Q: What does r2SCAN give for Sr4Bi2O [No. 107]?
A: The volume is 31.8 Å³/atom.

Q: What does HSE06 give for Au3TeO3F3 [No. 146]?
A: The volume is 17.5 Å³/atom.

Task: estimate the r2SCAN result for Cu5AuAl2 [No. 55].
Answer: volume 12.9 Å³/atom

Q: What does r2SCAN give for Fr2Au2Tl [No. 15]?
A: The volume is 38.0 Å³/atom.

Task: estimate the r²SCAN+rVV10 result for Ba2BSe4 [No. 11].
Answer: volume 27.4 Å³/atom

Task: estimate the PET-MAD-S 1.6+D3(BJ) (machine-learned potential) result for CdHg2Zn2Se5 [No. 160] (R3m chemical order, 25% hetero-pairs).
Answer: volume 26.2 Å³/atom

Task: estimate the MACE-MPA-0 (machine-learned potential) result for ZnInAsSe [No. 160] (+1% biaxial strain parallel to (0001)).
Answer: volume 27.2 Å³/atom

Task: estimate the r²SCAN+rVV10 result for Cs2NaZrCl6 [No. 225].
Answer: volume 28.9 Å³/atom